| Formula | Space group | System | Method | Result |
|---|---|---|---|---|
| ScBrI2 | C2/m | at 3 GPa | rVV10 | lowest optical-branch frequency at the BZ center (negative for an imaginary mode) 46.82 cm^-1 |
| triclinic C14H10O2N2Cl2 | No. 2 | - | r2SCAN+rVV10 shifted to the HSE06 gap | index of refraction at 52° to the a-axis for a wavelength of 589 nm 1.56; index of refraction at 38° to the a-axis for a wavelength of 589 nm 2.01; refractive index at 589 nm at 37° to the c axis 2.03 |